First-principles data

## Na2CeBiSe4 (space group P2/m)
r²SCAN+rVV10 results
field gradient Vzz (Bi): 3.31 ×10²¹ V/m²
field gradient's asymmetry (Bi): 0.52
quadrupole coupling size (Bi): 33.8 MHz
highest NQR line (Bi): 5.51 MHz

## BiSb5 (space group Cc)
r²SCAN+rVV10 results
field gradient Vzz (Bi): -6.42 ×10²¹ V/m²
field gradient's asymmetry (Bi): 0.58
quadrupole coupling size (Bi): 65.5 MHz
highest NQR line (Bi): 10.6 MHz

## BaIn2ThCl8 (space group Pmmm)
r²SCAN+rVV10 results
field gradient Vzz (Ba): 4.57 ×10²¹ V/m²
field gradient's asymmetry (Ba): 0.79
quadrupole coupling size (Ba): 26.1 MHz
highest NQR line (Ba): 14.3 MHz
field gradient Vzz (In): 2.84 ×10²¹ V/m²
field gradient's asymmetry (In): 0.24

## ZnPdF6 (space group R-3)
r²SCAN results
field gradient Vzz (Zn): -0.89 ×10²¹ V/m²
field gradient's asymmetry (Zn): 0.00
quadrupole coupling size (Zn): 2.61 MHz
highest NQR line (Zn): 0.784 MHz
field gradient Vzz (F): 22.9 ×10²¹ V/m²
field gradient's asymmetry (F): 0.22

## SrFeF5 (space group C2/c)
r²SCAN+U results
field gradient Vzz (Sr): 3.08 ×10²¹ V/m²
field gradient's asymmetry (Sr): 0.73
quadrupole coupling size (Sr): 22.7 MHz
highest NQR line (Sr): 3.62 MHz
field gradient Vzz (Fe): -6.95 ×10²¹ V/m²
field gradient's asymmetry (Fe): 0.98

## Y2Ni4IrAs3 (space group P-4m2)
r²SCAN results
field gradient Vzz (Y): -2.37 ×10²¹ V/m²
field gradient's asymmetry (Y): 0.59

## LaNiPtAl (space group R3m)
r²SCAN results
field gradient Vzz (La): -14.2 ×10²¹ V/m²
field gradient's asymmetry (La): 0.00
quadrupole coupling size (La): 70.8 MHz
highest NQR line (La): 15.2 MHz
field gradient Vzz (Ni): 3.40 ×10²¹ V/m²
field gradient's asymmetry (Ni): 0.00

## AgGaCr4Se8 (space group F-43m)
r²SCAN results
field gradient Vzz (Ag): 0.00 ×10²¹ V/m²
field gradient Vzz (Ga): 0.00 ×10²¹ V/m²
field gradient Vzz (Cr): -0.94 ×10²¹ V/m²
field gradient's asymmetry (Cr): 0.00
quadrupole coupling size (Cr): 3.42 MHz
highest NQR line (Cr): 1.71 MHz

## Cs2RbScBi2 (space group Ibam)
r²SCAN+rVV10 results
field gradient Vzz (Bi): 12.6 ×10²¹ V/m²
field gradient's asymmetry (Bi): 0.49
quadrupole coupling size (Bi): 129 MHz
highest NQR line (Bi): 21.0 MHz

## CsH2SI (space group Pmma)
r²SCAN+rVV10 results
field gradient Vzz (Cs): 6.26 ×10²¹ V/m²
field gradient's asymmetry (Cs): 0.12
quadrupole coupling size (Cs): 0.519 MHz
highest NQR line (Cs): 0.111 MHz
field gradient Vzz (H): 1.86 ×10²¹ V/m²
field gradient's asymmetry (H): 0.14

## CaYSi4 (space group Immm)
r²SCAN results
field gradient Vzz (Ca): 0.87 ×10²¹ V/m²
field gradient's asymmetry (Ca): 0.59
quadrupole coupling size (Ca): 0.862 MHz
highest NQR line (Ca): 0.178 MHz
field gradient Vzz (Y): 3.26 ×10²¹ V/m²
field gradient's asymmetry (Y): 0.71

## VPO4 (space group Cc)
r²SCAN+U results
field gradient Vzz (V): -5.96 ×10²¹ V/m²
field gradient's asymmetry (V): 0.97
quadrupole coupling size (V): 7.50 MHz
highest NQR line (V): 1.44 MHz
field gradient Vzz (P): 2.03 ×10²¹ V/m²
field gradient's asymmetry (P): 0.34

## RbCd(CO3)F (space group P-6c2)
r²SCAN results
field gradient Vzz (C): 2.97 ×10²¹ V/m²
field gradient's asymmetry (C): 0.00
field gradient Vzz (O): 11.8 ×10²¹ V/m²
field gradient's asymmetry (O): 0.54
quadrupole coupling size (O): 7.29 MHz
highest NQR line (O): 2.08 MHz

## AgMnSnTe3 (space group P21/m)
r²SCAN+rVV10 results
field gradient Vzz (Sn): 4.68 ×10²¹ V/m²
field gradient's asymmetry (Sn): 0.22

## La2CoNi3Ge4 (space group P-4m2)
r²SCAN results
field gradient Vzz (La): 3.05 ×10²¹ V/m²
field gradient's asymmetry (La): 0.28
quadrupole coupling size (La): 15.2 MHz
highest NQR line (La): 3.23 MHz
field gradient Vzz (Co): -2.03 ×10²¹ V/m²
field gradient's asymmetry (Co): 0.00

## Sr2Pd2Ge (space group C2/c)
r²SCAN results
field gradient Vzz (Sr): 6.83 ×10²¹ V/m²
field gradient's asymmetry (Sr): 0.90
quadrupole coupling size (Sr): 50.4 MHz
highest NQR line (Sr): 7.82 MHz
field gradient Vzz (Pd): 14.1 ×10²¹ V/m²
field gradient's asymmetry (Pd): 0.37

## HfZn2Ge (space group P4/mmm)
r²SCAN results
field gradient Vzz (Hf): -3.68 ×10²¹ V/m²
field gradient's asymmetry (Hf): 0.00
quadrupole coupling size (Hf): 300 MHz
highest NQR line (Hf): 64.3 MHz
field gradient Vzz (Zn): -4.87 ×10²¹ V/m²
field gradient's asymmetry (Zn): 0.93

## CsAl(SO4)2 (space group P-3m1)
r²SCAN results
field gradient Vzz (Cs): 3.97 ×10²¹ V/m²
field gradient's asymmetry (Cs): 0.00
quadrupole coupling size (Cs): 0.329 MHz
highest NQR line (Cs): 0.071 MHz
field gradient Vzz (Al): 0.43 ×10²¹ V/m²
field gradient's asymmetry (Al): 0.00

## VRhPt2 (space group P4/mmm)
r²SCAN results
field gradient Vzz (V): -1.67 ×10²¹ V/m²
field gradient's asymmetry (V): 0.00
quadrupole coupling size (V): 2.11 MHz
highest NQR line (V): 0.451 MHz
field gradient Vzz (Rh): -2.71 ×10²¹ V/m²
field gradient's asymmetry (Rh): 0.00

## TiGeAs (space group P4/nmm)
r²SCAN results
field gradient Vzz (Ti): -0.48 ×10²¹ V/m²
field gradient's asymmetry (Ti): 0.00
quadrupole coupling size (Ti): 2.89 MHz
highest NQR line (Ti): 0.620 MHz
field gradient Vzz (Ge): -11.5 ×10²¹ V/m²
field gradient's asymmetry (Ge): 0.00

## C26H24Cl2CoN4O8 (space group P-1)
r²SCAN+rVV10 results
field gradient Vzz (Co): -12.4 ×10²¹ V/m²
field gradient's asymmetry (Co): 0.94
quadrupole coupling size (Co): 126 MHz
highest NQR line (Co): 24.5 MHz
field gradient Vzz (Cl): 34.6 ×10²¹ V/m²
field gradient's asymmetry (Cl): 0.12

## Ti2MoNi (space group P4/mmm)
r²SCAN results
field gradient Vzz (Ti): 2.43 ×10²¹ V/m²
field gradient's asymmetry (Ti): 0.33
quadrupole coupling size (Ti): 14.5 MHz
highest NQR line (Ti): 3.07 MHz
field gradient Vzz (Mo): -8.12 ×10²¹ V/m²
field gradient's asymmetry (Mo): 0.00

## Rb6ZnTe4 (space group P63mc)
r²SCAN+rVV10 results
field gradient Vzz (Zn): -0.101 ×10²¹ V/m²
field gradient's asymmetry (Zn): 0.00
quadrupole coupling size (Zn): 0.297 MHz
highest NQR line (Zn): 0.089 MHz

## Rb2K3TlF6 (space group C2/m)
r²SCAN results
field gradient Vzz (Rb): -1.84 ×10²¹ V/m²
field gradient's asymmetry (Rb): 0.40
quadrupole coupling size (Rb): 5.94 MHz
highest NQR line (Rb): 3.05 MHz
field gradient Vzz (Tl): -2.31 ×10²¹ V/m²
field gradient's asymmetry (Tl): 0.38

## Sc2Ru2Ga (space group P4/mbm)
r²SCAN results
field gradient Vzz (Sc): 3.73 ×10²¹ V/m²
field gradient's asymmetry (Sc): 0.79
quadrupole coupling size (Sc): 19.9 MHz
highest NQR line (Sc): 3.97 MHz
field gradient Vzz (Ru): 7.39 ×10²¹ V/m²
field gradient's asymmetry (Ru): 0.55

## BaSr3Ni (space group Pm-3m)
r²SCAN results
field gradient Vzz (Ba): 0.00 ×10²¹ V/m²
field gradient Vzz (Sr): -6.93 ×10²¹ V/m²
field gradient's asymmetry (Sr): 0.00
quadrupole coupling size (Sr): 51.1 MHz
highest NQR line (Sr): 8.52 MHz
field gradient Vzz (Ni): 0.00 ×10²¹ V/m²

## FrNb(AsO4)2 (space group C2/m)
r²SCAN results
field gradient Vzz (As): -12.3 ×10²¹ V/m²
field gradient's asymmetry (As): 0.16
quadrupole coupling size (As): 92.6 MHz
highest NQR line (As): 46.5 MHz

## VNiSb (space group P4/nmm)
r²SCAN results
field gradient Vzz (V): 0.23 ×10²¹ V/m²
field gradient's asymmetry (V): 0.00
quadrupole coupling size (V): 0.288 MHz
highest NQR line (V): 0.062 MHz
field gradient Vzz (Ni): -0.62 ×10²¹ V/m²
field gradient's asymmetry (Ni): 0.00

## Nb6Cr5Mn (space group Immm)
r²SCAN results
field gradient Vzz (Mn): 0.06 ×10²¹ V/m²
field gradient's asymmetry (Mn): 0.85
quadrupole coupling size (Mn): 0.490 MHz
highest NQR line (Mn): 0.133 MHz

## Sr3Ta2MoO9 (space group P-3m1)
r²SCAN+U results
field gradient Vzz (Ta): 1.16 ×10²¹ V/m²
field gradient's asymmetry (Ta): 0.00
quadrupole coupling size (Ta): 88.8 MHz
highest NQR line (Ta): 19.0 MHz
field gradient Vzz (Mo): -0.48 ×10²¹ V/m²
field gradient's asymmetry (Mo): 0.00

## PdCuSb2 (space group P-3m1)
r²SCAN results
field gradient Vzz (Pd): -1.79 ×10²¹ V/m²
field gradient's asymmetry (Pd): 0.00
quadrupole coupling size (Pd): 28.6 MHz
highest NQR line (Pd): 8.57 MHz
field gradient Vzz (Cu): -3.72 ×10²¹ V/m²
field gradient's asymmetry (Cu): 0.00

## CaAg2NpCl8 (space group P2/m)
r²SCAN+rVV10 results
field gradient Vzz (Ag): 5.09 ×10²¹ V/m²
field gradient's asymmetry (Ag): 0.04
field gradient Vzz (Ca): -3.50 ×10²¹ V/m²
field gradient's asymmetry (Ca): 0.42
quadrupole coupling size (Ca): 3.46 MHz
highest NQR line (Ca): 0.727 MHz